First-principles data

| crystal | space group | functional | result |
|---|---|---|---|
| MgMnB4 | #191 | r2SCAN | interband ε_2 at 3 eV 9.5; interband ε_2 at 5 eV 8.0 |
| YMnC2 | #194 | r2SCAN | interband ε_2 at 0.5 eV 51; interband ε_2 at 0.75 eV 14; interband ε_2 at 1 eV 9.4; interband ε_2 at 1.25 eV 10; interband ε_2 at 1.5 eV 7.0; interband ε_2 at 2 eV 7.0 |
| Ba3Sb2F | #63 | r2SCAN+rVV10 | interband ε_2 at 3 eV 7.2; interband ε_2 at 5 eV 6.3 |
| MgAg4Au | #12 | r2SCAN | interband ε_2 at 0.5 eV 70; interband ε_2 at 0.75 eV 32; interband ε_2 at 1 eV 13; interband ε_2 at 1.25 eV 7.0; interband ε_2 at 1.5 eV 4.5; interband ε_2 at 2 eV 2.7 |
| D019 YAl3 | #194 | r2SCAN | interband ε_2 at 3 eV 20; interband ε_2 at 5 eV 7.0 |
| La5Mg | #123 | r2SCAN | interband ε_2 at 3 eV 8.4; interband ε_2 at 5 eV 2.8 |
| SrMgZn2Ge2 | #164 | r2SCAN | interband ε_2 at 0.5 eV 5.7; interband ε_2 at 0.75 eV 12; interband ε_2 at 1 eV 13; interband ε_2 at 1.25 eV 13; interband ε_2 at 1.5 eV 19; interband ε_2 at 2 eV 23 |
| La5As4Se | #71 | r2SCAN+rVV10 | interband ε_2 at 0.5 eV 1.5; interband ε_2 at 0.75 eV 0.38; interband ε_2 at 1 eV 0.19; interband ε_2 at 1.25 eV 0.36; interband ε_2 at 1.5 eV 2.0; interband ε_2 at 2 eV 7.5 |